Compound & Space group & Functional & Average linear thermal expansion coefficient at room temperature (HSE06) [ppm/°C] & Linear expansion coefficient α averaged over 300–1000 K with the HSE06 hybrid functional [ppm/°C] & HSE06-calculated mean Grüneisen constant at room temperature & (∂P/∂T)_V at room temperature (HSE06) [MPa/K] & HSE06 bulk modulus (Reuss average) at room temperature [GPa] & C$_{p}$(300 K) from HSE06 [J/(mol K)] \\
\hline
Mg4V6N12Te & I-43m & first-order quasi-harmonic phonons in HSE06 (with r2SCAN's k-mesh correction) & 3.2 & 4.7 & 0.52 & 0.99 & 100.9 & 409 \\